Calculated properties

According to PET-OMat-S (machine-learned potential), Pt4Pd4Fe (C2/m, No. 12) has a bulk modulus of 138 GPa.